{"compound": "C3 Te2 Y8", "space_group": "P-1", "method": "r2SCAN", "tellurium 5p band centre (filled states only, Fermi level at zero) [eV]": -4.16}
{"compound": "Na3 Np1 S6 Ti2", "space_group": "C2/m", "method": "r2SCAN", "sulfur 3p band centre (filled states only, Fermi level at zero) [eV]": -3.81}
{"compound": "C3 Ge3 Sc4 Ti2", "space_group": "C2/c", "method": "r2SCAN", "germanium 4p band centre (filled states only, Fermi level at zero) [eV]": -2.66, "number of electrons in occupied 2p states per C atom": 3.4, "carbon 2p band centre (filled states only, Fermi level at zero) [eV]": -2.67}
{"compound": "C1 Mn1 Si2 W1 Y2", "space_group": "Cm", "method": "r2SCAN", "silicon 3p band centre (filled states only, Fermi level at zero) [eV]": -3.28, "number of electrons in occupied 2p states per C atom": 3.3, "carbon 2p band centre (filled states only, Fermi level at zero) [eV]": -3.61}